First-principles data

Task: estimate the r²SCAN result for Au9Ni4Zr11 [Cmmm].
Answer: atomic volume 18.4 Å³/atom

Q: What does PBEsol give for Sb4BNAs4 [I-4] (remark: without LO-TO splitting)?
A: The highest Γ-point phonon frequency is 607 1/cm.

Q: What does r2SCAN+rVV10 shifted to the HSE06 gap give for SnRbSeS2 [P-1]?
A: The theoretical absorption threshold measured from the band-gap energy is 0.29 eV, the direct absorption edge (α = 10 μm⁻¹) is 3.08 eV, the α_dir(589 nm) is 0.00 per μm and the ideal solar cell efficiency for a 0.5 μm thick absorber with direct absorption only is 10.2 %.

Q: What does r²SCAN give for FeBi3O6 [Cmc21]?
A: The calculated density is 8.43 g/cm³, the energy relative to competing phases is 65 meV atom⁻¹ and the atomization energy per atom is 4.18 eV atom⁻¹.

Q: What does r²SCAN give for FeCuTlSe2 [I-4m2]?
A: The energy above hull (E_hull) is 45 meV atom⁻¹, the atomization energy per atom is 3.49 eV atom⁻¹, the calculated density is 7.20 g/cm³ and the formation energy E_f calculated with spin–orbit coupling (SOC) is -0.317 eV atom⁻¹.

Task: estimate the r2SCAN+rVV10 result for a (10-2)-oriented C16H10AgClN2O4 surface [Pc] (2 O termination above AgHCl, from the bulk band edges).
Answer: surface electron affinity 4.96 eV

Q: What does r2SCAN+DMFT at 600 K with a fixed double counting, paramagnetic give for AlNi7As2 [I4/mmm]?
A: The energy gap from paramagnetic DMFT is 0.0 eV, the DMFT mass enhancement is 1.33, the Sommerfeld constant per formula unit calculated within DMFT is 11.4 mJ/(mol K²), the largest equal-time local moment ⟨m_z²⟩^(1/2) from dynamical mean-field theory (DMFT) is 0.98 μB and the maximum single-axis long-lived local moment of the paramagnetic phase from DMFT is 0.06 μB.

Task: estimate the r2SCAN+U result for MnV(PO4)2 [P21/m].
Answer: net magnetic moment μ 0.50 Bohr magnetons per atom

Q: What does r²SCAN give for Al2NiHf3N [Fd-3m]?
A: The electric field gradient (EFG) V_zz at nitrogen nuclei is -0.98 ×10²¹ V/m², the N quadrupolar asymmetry parameter η_Q is 0.00, the N quadrupolar coupling constant C_Q (absolute value) is 0.483 MHz and the position of the highest-frequency peak in the nitrogen NQR spectrum is 0.362 MHz.

Task: estimate the HSE06 result for InAsO4 [I41/amd].
Answer: theoretical direct gap E_g,dir 3.860 eV

Task: estimate the r2SCAN with HSE06 band edges result for O vacancy in LiInMo3O8 [P3m1] (site 3d at 0.16 0.84 0.78).
Answer: number of unpaired electrons in the +2 charge state 0.00, number of unpaired electrons in the +1 charge state 1, number of unpaired electrons in the 0 charge state 0.00 and number of unpaired electrons in the -1 charge state 1

Q: What does r²SCAN give for Sc3RbF10 [Pmma]?
A: The electric field gradient (EFG) V_zz at rubidium nuclei is -3.41 ×10²¹ V/m², the Rb quadrupolar asymmetry parameter η_Q is 0.78, the Rb quadrupolar coupling constant C_Q (absolute value) is 11.0 MHz and the position of the highest-frequency peak in the rubidium NQR spectrum is 6.05 MHz.